Computed values

famatinite-type Cu3SbSe4 | r2SCAN | unit cell volume (16 atoms) 362.1 Å³ | volume per atom 22.63 Å³
tetragonal Ta5TiFe2 [P-4m2] | HSE06 | unit-cell volume (Z = 1) 125.6 Å³
β-TaNO | PBEsol | cell volume 126.8 Å³ | number of formula units Z 4 | volume per atom 10.57 Å³
tetragonal Ti2Cu3 [I4/mmm] | PET-OMat-S (machine-learned potential) | cell volume V 139.2 Å³ | number of atoms in the cell 10
chalcopyrite zinc germanium arsenide | TM | unit-cell volume 355.5 Å³ | number of atoms in the cell 16
orthorhombic CdS (cadmium sulphide) [Cmc2_1] | PBE | unit cell volume 209.4 Å³ | number of formula units Z 4
rock-salt zirconium nitride [Fm-3m] | PBEsol | cell volume 94.47 Å³ | number of atoms in the cell 8
tetragonal ordered GaSb0.25As0.5P0.25 [I-42m] | HSE06 | cell volume V (16 atoms) 377.6 Å³
Zr2TiPt2NiGe3 [Imm2] | PBEsol | volume of the conventional unit cell (18 atoms) 319.0 Å³ | volume per atom 17.72 Å³
tetragonal YRuIn5 [P4/mmm] | HISS+SOC | conventional cell volume 157.7 Å³ | number of formula units Z 1
trigonal Na2TeI6 [P-31m] | HSE06+D3 | conventional cell volume (Z = 1) 371.5 Å³
rhombohedral Li4PtSn3 [R-3m] | r2SCAN | cell volume (hexagonal axes, Z = 6) 860.2 Å³
hexagonal Ti2SnN [P6_3/mmc] | r2SCAN | unit cell volume (Z = 2) 116.0 Å³ | volume per atom 14.50 Å³
tetragonal LaZnPO [P4/nmm] | HSE06 | unit cell volume 145.6 Å³ | number of formula units Z 2
monoclinic Ni2B (dinickel boride) [C2/m] | PBEsol | conventional cell volume 104.2 Å³ | number of formula units Z 4
hexagonal TmCuIn [P-62m] | r2SCAN | unit-cell volume 181.6 Å³ | number of atoms in the cell 9